Task: estimate the r²SCAN+rVV10 result for K3LaAc2Te6 in C2/m.
Answer: minimum La–Te interatomic distance 3.25 angstrom, minimum Ac–Te interatomic distance 3.32 angstrom and minimum K–Te interatomic distance 3.52 angstrom

Q: What does r²SCAN+rVV10 give for Sn(100) on top of Li2O(110) (antifluorite structure)?
A: The interfacial separation is 2.66 angstrom.

Q: What does DFT (r2SCAN) give for LaY3Pd4 in Pm?
A: The modulus of elasticity in shear is 24.9 GPa, the Young's modulus is 68.1 GPa, the ν is 0.37, the crystal density is 7.49 g/cm³, the bulk modulus −V(∂P/∂V) is 83.3 GPa and the universal anisotropy index A^U is 0.49.

Task: estimate the DFT (r2SCAN) result for Er2Cu2In in P4/mbm (remark: 4f moments left out).
Answer: net spin moment 0.00 μ_B/atom

Q: What does SevenNet-l3i5 (machine-learned potential) give for Co7Mn in Fm-3m, no. 225?
A: The volume per atom is 10.4 Å3/atom.

Task: estimate the DFT (r2SCAN) result for GaIn2Au4 in Cmcm, no. 63.
Answer: total DOS at the Fermi energy calculated with SOC 0.33 per eV per atom

Task: estimate the DFT (r2SCAN) result for ScNiPtZn in I-4m2.
Answer: imaginary part of the interband dielectric function at 3 eV 13 and imaginary part of the interband dielectric function at 5 eV 11

Q: What does r²SCAN+rVV10 give for AgTe2 in Pnnm, no. 58?
A: The imaginary part of the interband dielectric function at 0.5 eV is 14, the imaginary part of the interband dielectric function at 0.75 eV is 17, the imaginary part of the interband dielectric function at 1 eV is 9.6, the imaginary part of the interband dielectric function at 1.25 eV is 6.0, the imaginary part of the interband dielectric function at 1.5 eV is 5.8 and the imaginary part of the interband dielectric function at 2 eV is 8.8.